First-principles data

Sr2PbO4-type cadmium stannate | DFT-PBEsol | lowest optical phonon at the zone centre (negative if imaginary) 73.86 cm⁻¹
Cu3Ag2Mo3 in Amm2, #38 | DFT-PBEsol | lowest optical phonon at the zone centre (negative if imaginary) 65.84 cm⁻¹
Al4NiPtRh2 in R-3m, #166, shear strain of +4.5% between the [1-100] and [0001] directions | DFT-PBEsol | lowest optical phonon at the zone centre (negative if imaginary) 94.56 cm⁻¹
N in C2/c | r2SCAN+D3(BJ) | lowest optical phonon at the zone centre (negative if imaginary) 54.85 cm⁻¹
ordered Ta5Mo0.5W0.5 in C2/m, #12, -1.5% (001) biaxial strain | DFT-r2SCAN | lowest optical phonon at the zone centre (negative if imaginary) 75.72 cm⁻¹
TlO3Cl in R3m, #160 | DFT-r2SCAN | lowest optical phonon at the zone centre (negative if imaginary) 58.31 cm⁻¹
wurtzite boron phosphide in P63mc, #186, under uniaxial strain of -2.4% in the [0001] direction | DFT-PBEsol | lowest optical phonon at the zone centre (negative if imaginary) 201.0 cm⁻¹ | mean electronic relative permittivity 9.247 | long-wavelength refractive index (mean over directions) 3.041 | birefringence (extraordinary less ordinary index) 0.044; vs lab value: unstrained BP (F-43m): refractive index 3 (at 632.8 nm, 298 K, Brewster angle); unstrained BP (zinc-blende, F-43m): electronic permittivity 8.2
CrTi4 in I4/m, #87 | SevenNet-l3i5 (machine-learned potential) | lowest optical phonon at the zone centre (negative if imaginary) 77.47 cm⁻¹
YGaO2S in P4mm | SevenNet-l3i5+D3(BJ) (machine-learned potential) | lowest optical phonon at the zone centre (negative if imaginary) 141.6 cm⁻¹
Al3GaIn3Sb7 in R3m, #160 | PET-MAD-S 1.6 (machine-learned potential) | lowest optical phonon at the zone centre (negative if imaginary) 22.60 cm⁻¹ | mean lattice thermal conductivity at 300 K 11.22 W/(m K) | lattice thermal conductivity across the c axis at 300 K 12.76 W/(m K) | lattice thermal conductivity along the c axis at 300 K 8.137 W/(m K) | mean lattice thermal conductivity at 300 K with a single isotope of each element 11.34 W/(m K)
Sn2AlLa in P-3m1, #164 | PET-MAD-S 1.6 (machine-learned potential) | lowest optical phonon at the zone centre (negative if imaginary) 40.82 cm⁻¹
In2Au2MgCa in P-3m1, #164, same cell size and shape as SrMgAu2In2 | PET-MAD-S 1.6 (machine-learned potential) | lowest optical phonon at the zone centre (negative if imaginary) 34.35 cm⁻¹
Ta3Nb in Fm-3m | DFT-PBEsol | lowest optical phonon at the zone centre (negative if imaginary) 126.2 cm⁻¹ | electron-phonon coupling constant λ 1.014 | electrons' mean free path at 300 K 3.382 nm
Ir6Hf3Mg2Li in Immm, #71 | DFT-PBEsol | lowest optical phonon at the zone centre (negative if imaginary) 74.46 cm⁻¹
PbThRb2SeS3 in Pm, #6 | DFT-HSE06 | lowest optical phonon at the zone centre (negative if imaginary) 37.32 cm⁻¹
ordered SrS0.5Te0.5 in P4/nmm, #129 | DFT-PBEsol | lowest optical phonon at the zone centre (negative if imaginary) -26.83 cm⁻¹ | mean electronic relative permittivity 5.602 | long-wavelength refractive index (mean over directions) 2.367
AuIrF6 in R-3, #148 | MACE-MPA-0 (machine-learned potential) | lowest optical phonon at the zone centre (negative if imaginary) 70.52 cm⁻¹
Ni3Ti3GeSi2 in P-62m, #189 | PET-OMat-S (machine-learned potential) | lowest optical phonon at the zone centre (negative if imaginary) 118.3 cm⁻¹
Ni4PtZr in F-43m, #216, external pressure of 7.5 GPa | HSE03 | lowest optical phonon at the zone centre (negative if imaginary) 135.8 cm⁻¹
CuPdAs in P4/nmm | SOGGA11 | lowest optical phonon at the zone centre (negative if imaginary) 46.88 cm⁻¹
calcium metaniobate in C2/m, #12 | PET-MAD-S 1.6 (machine-learned potential) | lowest optical phonon at the zone centre (negative if imaginary) 137.1 cm⁻¹ | mean lattice thermal conductivity at 300 K 6.573 W/(m K) | mean lattice thermal conductivity at 300 K with a single isotope of each element 6.589 W/(m K)
AuPdSc2 in P4/mmm, #123 | DFT-HSE06 | lowest optical phonon at the zone centre (negative if imaginary) 73.52 cm⁻¹
In2Si4O11 in P-1 | r2SCAN+D3(BJ) | lowest optical phonon at the zone centre (negative if imaginary) -216.7 cm⁻¹
ZnPdLaGe2 in I-4m2, #119 | DFT-PBEsol | lowest optical phonon at the zone centre (negative if imaginary) 39.31 cm⁻¹
β-molybdenum monoboride in Cmcm, #63, +3.6% equibiaxial strain in (100), other strain components zero | HSEsol | lowest optical phonon at the zone centre (negative if imaginary) 177.4 cm⁻¹
stannite SnHgCu2S4, under uniaxial strain of +1% in the [110] direction | PET-OMat-S (machine-learned potential) | lowest optical phonon at the zone centre (negative if imaginary) 43.34 cm⁻¹
ordered Mg0.5Hg0.5S0.25Se0.75 in P3m1, #156, same cell size and shape as Cd2Hg2SSe3 | LDA+SOC | lowest optical phonon at the zone centre (negative if imaginary) 22.91 cm⁻¹
HgCaSe2 in R-3m, #166 | DFT-PBEsol | lowest optical phonon at the zone centre (negative if imaginary) 61.82 cm⁻¹
Ga2ZnAuBa in I-4m2, #119 | DFT-HSE06 | lowest optical phonon at the zone centre (negative if imaginary) 29.44 cm⁻¹
KLuO2 in R-3m | B3LYP | lowest optical phonon at the zone centre (negative if imaginary) 97.68 cm⁻¹
AgCu2AsTe4 in Pmn21 | MACE-MPA-0 (machine-learned potential) | lowest optical phonon at the zone centre (negative if imaginary) 30.21 cm⁻¹
MnCuZn6 in P4/mmm | DFT-HSE06 | lowest optical phonon at the zone centre (negative if imaginary) 72.46 cm⁻¹